[r²SCAN] monoclinic lead titanium oxide (PbTi₂O₆) [C2/m], (101̄) surface, terminated by O over O and Ti: surface energy per unit area = 0.84 J/m^2
[r²SCAN] orthorhombic V-Cr compound V₅Cr [Cmmm]: shortest V–Cr bond length = 2.49 Å, dNN(V–V) = 2.51 Å